Crystal; Space group; Functional; Remark; Result
PdNi3Si4; Pm; GFN1-xTB (tight binding); doubtful: it relaxed to a cell whose proportions differ from the given one's by over 8%; "volume of the conventional unit cell 114.9 Å³; number of atoms in the cell 8; volume per atom 14.37 Å³"
alpha-CdSO4; Pmn21; PBE; -; "unit cell volume 156.4 Å³; number of atoms in the cell 12"
Eu3TiO5; I4/mcm; PBE+U; -; "unit cell volume 554.4 Å³; number of formula units Z 4"
ScSi2; I41/amd; PBEsol; -; "unit cell volume 203.4 Å³; number of atoms in the cell 12"
Ti2Be17; R-3m; r2SCAN; -; "unit-cell volume (hexagonal axes) 499.3 Å³; number of atoms in the cell 57"
chalcopyrite ZnSiP2; -; r2SCAN; -; volume of the unit cell (16 atoms) 302.7 Å³
Mn5Fe3Co4Si4; P-43m; PET-OMat-S (machine-learned potential); -; unit cell volume (16 atoms) 176.1 Å³
Li5ZrTaO7; C2/m; HSE06; -; unit-cell volume (56 atoms) 549.4 Å³